Ca2ScGaS5 in Cmc2_1 was studied in r2SCAN, where its elastic tensor component C44 equals 30.1 GPa, its elastic tensor component C55 equals 36.9 GPa and its elastic tensor component C66 equals 34.3 GPa.
PrCuPb in P63/mmc was studied in r2SCAN, where its elastic tensor component C11 equals 146 GPa, its elastic tensor component C12 equals 53.6 GPa, its elastic tensor component C13 equals 43.9 GPa, its elastic tensor component C33 equals 80.8 GPa and its elastic tensor component C44 equals 47.2 GPa.